wurtzite GaSb by PBEsol -> total energy per atom referenced to the zinc-blende (B3) structure 13.03 meV atom⁻¹